First-principles data

r2SCAN + SOC gives electrons in BaMg5Si3 (Cmcm) (remark: The undoped crystal's own electrons and holes change the coefficient by 10 μV/K or more up to 10¹⁹ per cm³ at 300 K, up to 10²⁰ at 600 K and up to 10²⁰ at 900 K, and the second set's often at heavier doping and lower temperature too. Those values, of which some even have their sign reversed, hang on the overlap, and on giving electrons and holes the same relaxation time. r2SCAN can close a real gap. HSE06 gives these bands a gap of 0.07 eV) a Seebeck coefficient at 900 K (doping 1e+18 per cm³) of -9 μV/K, a Seebeck coefficient at 900 K (doping 1e+19 per cm³) of -16 μV/K, a Seebeck coefficient at 900 K (doping 1e+20 per cm³) of -75 μV/K and a Seebeck coefficient at 900 K (doping 1e+21 per cm³) of -82 μV/K.
r2SCAN + SOC predicts that holes in Ag3(NO3)2(N3) (Cmc2_1) has a Seebeck coefficient at 900 K (doping 1e+18 per cm³) of 787 μV/K, a Seebeck coefficient at 900 K (doping 1e+19 per cm³) of 589 μV/K, a Seebeck coefficient at 900 K (doping 1e+20 per cm³) of 390 μV/K and a Seebeck coefficient at 900 K (doping 1e+21 per cm³) of 189 μV/K.
HSE06 + SOC predicts that holes in Sr3In(BO3)3 (R-3) (remark: The holes are so heavy that they may hop rather than move in bands, which the calculation assumes) has a Seebeck coefficient at 900 K (doping 1e+18 per cm³) of 860 μV/K, a Seebeck coefficient at 900 K (doping 1e+19 per cm³) of 662 μV/K, a Seebeck coefficient at 900 K (doping 1e+20 per cm³) of 463 μV/K and a Seebeck coefficient at 900 K (doping 1e+21 per cm³) of 262 μV/K.
HSE06 + SOC predicts that electrons in ThNCl (P4/nmm) has a Seebeck coefficient at 900 K (doping 1e+18 per cm³) of -575 μV/K, a Seebeck coefficient at 900 K (doping 1e+19 per cm³) of -377 μV/K and a Seebeck coefficient at 900 K (doping 1e+20 per cm³) of -190 μV/K.
r2SCAN + SOC predicts that electrons in K3Cu3P2 (R-3m) has a Seebeck coefficient at 900 K (doping 1e+18 per cm³) of -680 μV/K, a Seebeck coefficient at 900 K (doping 1e+19 per cm³) of -483 μV/K, a Seebeck coefficient at 900 K (doping 1e+20 per cm³) of -289 μV/K and a Seebeck coefficient at 900 K (doping 1e+21 per cm³) of -122 μV/K.
r2SCAN + SOC predicts that holes in ordered In1.75Ga0.25O3 (C2/c) (remark: The holes are so heavy that they may hop rather than move in bands, which the calculation assumes) has a Seebeck coefficient at 900 K (doping 1e+18 per cm³) of 876 μV/K, a Seebeck coefficient at 900 K (doping 1e+19 per cm³) of 680 μV/K, a Seebeck coefficient at 900 K (doping 1e+20 per cm³) of 482 μV/K and a Seebeck coefficient at 900 K (doping 1e+21 per cm³) of 284 μV/K.
HSE06 + SOC gives electrons in CuMgVO4 (Cmcm) (remark: The electrons are so heavy that they may hop rather than move in bands, which the calculation assumes) a Seebeck coefficient at 900 K (doping 1e+18 per cm³) of -846 μV/K, a Seebeck coefficient at 900 K (doping 1e+19 per cm³) of -647 μV/K, a Seebeck coefficient at 900 K (doping 1e+20 per cm³) of -449 μV/K and a Seebeck coefficient at 900 K (doping 1e+21 per cm³) of -251 μV/K.
r2SCAN + SOC gives holes in Ca5SeS4 (C2/m) a Seebeck coefficient at 900 K (doping 1e+18 per cm³) of 676 μV/K, a Seebeck coefficient at 900 K (doping 1e+19 per cm³) of 479 μV/K, a Seebeck coefficient at 900 K (doping 1e+20 per cm³) of 287 μV/K and a Seebeck coefficient at 900 K (doping 1e+21 per cm³) of 127 μV/K.
HSE06 + SOC gives electrons in Y4SnTe4 (C2/m) a Seebeck coefficient at 900 K (doping 1e+18 per cm³) of -55 μV/K, a Seebeck coefficient at 900 K (doping 1e+19 per cm³) of -58 μV/K, a Seebeck coefficient at 900 K (doping 1e+20 per cm³) of -78 μV/K and a Seebeck coefficient at 900 K (doping 1e+21 per cm³) of -60 μV/K.
HSE06 + SOC gives electrons in BaSbO(BO3) (Pnma) a Seebeck coefficient at 900 K (doping 1e+18 per cm³) of -730 μV/K, a Seebeck coefficient at 900 K (doping 1e+19 per cm³) of -532 μV/K, a Seebeck coefficient at 900 K (doping 1e+20 per cm³) of -337 μV/K and a Seebeck coefficient at 900 K (doping 1e+21 per cm³) of -157 μV/K.
r2SCAN + SOC predicts that holes in ordered W0.5Mo0.5Se2 (P-3m1) (remark: The undoped crystal's own electrons and holes change the coefficient by 10 μV/K or more up to 10¹⁸ per cm³ at 900 K, and the second set's often at heavier doping and lower temperature too. Those values hang on the gap, and on giving electrons and holes the same relaxation time. r2SCAN usually makes a gap too narrow. HSE06 gives these bands a gap of 1.31 eV) has a Seebeck coefficient at 900 K (doping 1e+18 per cm³) of 408 μV/K, a Seebeck coefficient at 900 K (doping 1e+19 per cm³) of 450 μV/K, a Seebeck coefficient at 900 K (doping 1e+20 per cm³) of 260 μV/K and a Seebeck coefficient at 900 K (doping 1e+21 per cm³) of 100 μV/K.
HSE06 + SOC gives electrons in AgMgF3 (R-3c) a Seebeck coefficient at 900 K (doping 1e+18 per cm³) of -545 μV/K, a Seebeck coefficient at 900 K (doping 1e+19 per cm³) of -348 μV/K and a Seebeck coefficient at 900 K (doping 1e+20 per cm³) of -165 μV/K.